First-principles data

Formula, Symmetry, Functional, Remark, Wavenumber of the LO mode at the zone centre [cm^-1]
1T-zirconium(IV) sulfide, "P3̄m1, no. 164", PBEsol, the highest of several in any direction, 342